DFT results

Formula & Symmetry & Case & Method & Remark & Result \\
\hline
GeAsSe & C2/m & fluorine substitutional on selenium (F$_{\mathrm{Se}}$) & r2SCAN+rVV10 with HSE06 band edges & - & zero-phonon transition energy for electron capture by the q = +1 defect 0.67 eV; classical electron capture barrier for charge state +1 0.00 eV \\
dolomite calcium magnesium dicarbonate & R$\bar{3}$ & calcium monovacancy (V$_{\mathrm{Ca}}$) & r2SCAN with HSE06 band edges & - & zero-phonon transition energy for electron capture by the q = -1 defect 4.45 eV; relaxation energy E$_{rel}$ (electron capture, initial charge -1) 1.41 eV; average phonon energy for electron capture in charge state -1 102 meV; lower limit on the Huang–Rhys factor for electron capture by a center of charge -1 13.9; classical electron capture barrier for charge state -1 1.63 eV; free-to-bound emission peak (radiative electron capture, initial q = -1) 3.03 eV \\
palmierite-type tribasic barium phosphate & - & oxygen monovacancy (V$_{\mathrm{O}}$), 18h position, fractional coordinates 0.15, 0.85, 0.57 & r2SCAN with HSE06 band edges & further charges may be stable & zero-phonon transition energy for electron capture by the q = +2 defect 3.71 eV; relaxation energy E$_{rel}$ (electron capture, initial charge +2) 2.67 eV; average phonon energy for electron capture in charge state +2 20 meV; lower limit on the Huang–Rhys factor for electron capture by a center of charge +2 134.0; classical electron capture barrier for charge state +2 0.10 eV; free-to-bound emission peak (radiative electron capture, initial q = +2) 1.04 eV \\
orthorhombic barium metatitanate & - & barium self-interstitial (Ba$_{\mathrm{i}}$) & r2SCAN with HSE06 band edges & By its imaginary polar vibration the perfect crystal would distort at 0 K, and these numbers are for the undistorted form & zero-phonon transition energy for hole capture by the q = +1 defect 3.44 eV; ⟨ħω⟩ (h⁺ capture, initial q = +1) 60 meV; peak emission energy E$_{em}$ for hole capture at charge +1 (if radiative) 2.85 eV; emission bandwidth at 300 K for hole capture by a center of charge +1 0.49 eV \\
alpha-quartz SiO2 & P3221 & C on Si's site & HSE06 & - & zero-phonon transition energy for electron capture by the q = +1 defect 7.04 eV; relaxation energy E$_{rel}$ (electron capture, initial charge +1) 3.05 eV; average phonon energy for electron capture in charge state +1 62 meV; lower limit on the Huang–Rhys factor for electron capture by a center of charge +1 49.4; classical electron capture barrier for charge state +1 1.30 eV; free-to-bound emission peak (radiative electron capture, initial q = +1) 3.98 eV \\
calcium selenogallate & Fddd & vanadium substitutional on gallium, 32h position, fractional coordinates 0.08, 0.3, 0.25 & r2SCAN with HSE06 band edges & - & zero-phonon transition energy for hole capture by the q = -1 defect 2.10 eV; relaxation energy E$_{rel}$ (hole capture, initial charge -1) 0.40 eV; ⟨ħω⟩ (h⁺ capture, initial q = -1) 22 meV; S (Huang–Rhys, lower bound) for h⁺ capture at q = -1 18.6; classical barrier for nonradiative hole capture in charge state -1 1.78 eV; peak emission energy E$_{em}$ for hole capture at charge -1 (if radiative) 1.69 eV \\
3R-indium(II) selenide & - & interstitial hydrogen (H$_{\mathrm{i}}$) & r2SCAN+rVV10 with HSE06 band edges & - & zero-phonon transition energy for electron capture by the q = 0 defect 0.83 eV; relaxation energy E$_{rel}$ (electron capture, initial charge 0) 0.13 eV; free-to-bound emission peak (radiative electron capture, initial q = 0) 0.70 eV; emission FWHM at 300 K for electron capture in charge state 0 0.19 eV \\
LiAl(NH2)4 & P21/c & Al on Li's site & r2SCAN+rVV10 with HSE06 band edges & further charges may be stable & zero-phonon transition energy for hole capture by the q = +1 defect 3.25 eV; relaxation energy E$_{rel}$ (hole capture, initial charge +1) 1.59 eV; ⟨ħω⟩ (h⁺ capture, initial q = +1) 70 meV; S (Huang–Rhys, lower bound) for h⁺ capture at q = +1 22.9; classical barrier for nonradiative hole capture in charge state +1 0.43 eV; peak emission energy E$_{em}$ for hole capture at charge +1 (if radiative) 1.66 eV \\
Ca$_{4}$Nb$_{2}$O$_{9}$ & P2$_{1}$/c & oxygen self-interstitial (O$_{\mathrm{i}}$) & r2SCAN with HSE06 band edges & further charges may be stable & zero-phonon transition energy for hole capture by the q = -2 defect 2.48 eV; relaxation energy E$_{rel}$ (hole capture, initial charge -2) 1.26 eV; ⟨ħω⟩ (h⁺ capture, initial q = -2) 45 meV; S (Huang–Rhys, lower bound) for h⁺ capture at q = -2 27.7; classical barrier for nonradiative hole capture in charge state -2 0.30 eV; peak emission energy E$_{em}$ for hole capture at charge -2 (if radiative) 1.22 eV \\
2H-molybdenum(IV) selenide & P6$_{3}$/mmc & rhenium substitutional on molybdenum (Re$_{\mathrm{Mo}}$) & r2SCAN+rVV10 with HSE06 band edges & The perfect crystal gains by a distortion that a defect or a carrier set off in another calculation, so it is probably unstable at 0 K, and these numbers are for the undistorted form & zero-phonon transition energy for hole capture by the q = 0 defect 0.97 eV; relaxation energy E$_{rel}$ (hole capture, initial charge 0) 0.18 eV; ⟨ħω⟩ (h⁺ capture, initial q = 0) 19 meV; S (Huang–Rhys, lower bound) for h⁺ capture at q = 0 9.4; classical barrier for nonradiative hole capture in charge state 0 0.85 eV; peak emission energy E$_{em}$ for hole capture at charge 0 (if radiative) 0.79 eV \\
α-phosphorus(V) nitride & C2/c & oxygen substitutional on nitrogen (O$_{\mathrm{N}}$), Wyck. 8f, x/a = 0.13, y/b = 0.36, z/c = 0.19 & r2SCAN with HSE06 band edges & - & zero-phonon transition energy for hole capture by the q = -1 defect 2.78 eV; relaxation energy E$_{rel}$ (hole capture, initial charge -1) 1.60 eV; ⟨ħω⟩ (h⁺ capture, initial q = -1) 63 meV; S (Huang–Rhys, lower bound) for h⁺ capture at q = -1 25.5; peak emission energy E$_{em}$ for hole capture at charge -1 (if radiative) 1.19 eV \\
LiNbO3-type magnesium titanium trioxide & R3c & gadolinium substitutional on magnesium (Gd$_{\mathrm{Mg}}$) & r2SCAN with HSE06 band edges & further charges may be stable & zero-phonon transition energy for hole capture by the q = 0 defect 4.44 eV; relaxation energy E$_{rel}$ (hole capture, initial charge 0) 0.82 eV; ⟨ħω⟩ (h⁺ capture, initial q = 0) 84 meV; S (Huang–Rhys, lower bound) for h⁺ capture at q = 0 9.8; classical barrier for nonradiative hole capture in charge state 0 3.98 eV; peak emission energy E$_{em}$ for hole capture at charge 0 (if radiative) 3.62 eV \\
BaY4Si5O17 & P21/m & Y on Ba's site & r2SCAN with HSE06 band edges & - & zero-phonon transition energy for hole capture by the q = 0 defect 5.73 eV; relaxation energy E$_{rel}$ (hole capture, initial charge 0) 0.90 eV; ⟨ħω⟩ (h⁺ capture, initial q = 0) 71 meV; S (Huang–Rhys, lower bound) for h⁺ capture at q = 0 12.7; classical barrier for nonradiative hole capture in charge state 0 6.45 eV; peak emission energy E$_{em}$ for hole capture at charge 0 (if radiative) 4.83 eV \\
YAG (yttrium aluminium garnet) & - & titanium substitutional on yttrium (Ti$_{\mathrm{Y}}$) & r2SCAN with HSE06 band edges & - & zero-phonon transition energy for hole capture by the q = 0 defect 3.26 eV; relaxation energy E$_{rel}$ (hole capture, initial charge 0) 0.88 eV; ⟨ħω⟩ (h⁺ capture, initial q = 0) 70 meV; S (Huang–Rhys, lower bound) for h⁺ capture at q = 0 12.5; classical barrier for nonradiative hole capture in charge state 0 1.61 eV; peak emission energy E$_{em}$ for hole capture at charge 0 (if radiative) 2.38 eV \\
Mo$_{2}$Se$_{3}$S & P3m1 & selenium on the molybdenum site (Se$_{\mathrm{Mo}}$), Wyckoff position 1b at (1/3, 2/3, 0.49) & r2SCAN+rVV10 with HSE06 band edges & - & zero-phonon transition energy for hole capture by the q = -1 defect 0.76 eV; relaxation energy E$_{rel}$ (hole capture, initial charge -1) 0.04 eV; peak emission energy E$_{em}$ for hole capture at charge -1 (if radiative) 0.73 eV; emission bandwidth at 300 K for hole capture by a center of charge -1 0.10 eV \\